Computed values

Q: What does r2SCAN+U give for Fe3TcO6 [R32]?
A: The unit cell volume (hexagonal axes, Z = 6) is 630.6 Å³.

Q: What does rev-vdW-DF2 give for NbWSe4 [P-3m1]?
A: The unit cell volume is 255.2 Å³ and the number of formula units Z is 2.

Task: estimate the DFT-HSE06 result for BaSr2O3 [Immm].
Answer: unit cell volume 221.5 Å³, number of atoms in the cell 12 and volume per atom 18.46 Å³

Q: What does HSEsol give for ErPdSb [F-43m]?
A: The unit cell volume is 268.1 Å³ and the number of formula units Z is 4.

Task: estimate the DFT-r2SCAN result for Ba5Fe11BO23 [P3].
Answer: unit cell volume (40 atoms) 584.8 Å³

Q: What does DFT-HSE06 give for SrCaSn2S4 [P2/m]?
A: The unit cell volume (8 atoms) is 202.9 Å³.

Task: estimate the DFT-r2SCAN result for Al5C3N [P63/mmc].
Answer: unit cell volume 199.6 Å³ and number of atoms in the cell 18

Q: What does DFT-r2SCAN give for TaSn2 [Fddd]?
A: The unit cell volume (48 atoms) is 1073 Å³.